Simulation summary

r2SCAN + SOC gives p-type conduction in Ca₂RhTaO₆ [P2₁/c] (remark: The undoped crystal's own electrons and holes change the coefficient by 10 μV/K or more up to 10¹⁸ per cm³ at 900 K, and the second set's often at heavier doping and lower temperature too. Those values hang on the gap, and on giving electrons and holes the same relaxation time. r2SCAN usually makes a gap too narrow. HSE06 gives these bands a gap of 2.93 eV; The holes are so heavy that they may hop rather than move in bands, which the calculation assumes) a Seebeck coefficient at 600 K (doping 1e+18 per cm³) of 833 μV/K, a Seebeck coefficient at 600 K (doping 1e+19 per cm³) of 635 μV/K, a Seebeck coefficient at 600 K (doping 1e+20 per cm³) of 436 μV/K and a Seebeck coefficient at 600 K (doping 1e+21 per cm³) of 240 μV/K.
r2SCAN + SOC predicts that electrons in Al2AsP [P-4m2] has a Seebeck coefficient at 600 K (doping 1e+18 per cm³) of -445 μV/K, a Seebeck coefficient at 600 K (doping 1e+19 per cm³) of -254 μV/K and a Seebeck coefficient at 600 K (doping 1e+20 per cm³) of -113 μV/K.
HSE06 + SOC gives electrons in SrCa4Te5 [I4/mmm] a Seebeck coefficient at 600 K (doping 1e+18 per cm³) of -564 μV/K, a Seebeck coefficient at 600 K (doping 1e+19 per cm³) of -366 μV/K, a Seebeck coefficient at 600 K (doping 1e+20 per cm³) of -178 μV/K and a Seebeck coefficient at 600 K (doping 1e+21 per cm³) of -52 μV/K.
HSE06 + SOC gives p-type conduction in SrNb₆O₁₆ [Amm2] a Seebeck coefficient at 600 K (doping 1e+18 per cm³) of 718 μV/K, a Seebeck coefficient at 600 K (doping 1e+19 per cm³) of 519 μV/K, a Seebeck coefficient at 600 K (doping 1e+20 per cm³) of 321 μV/K and a Seebeck coefficient at 600 K (doping 1e+21 per cm³) of 135 μV/K.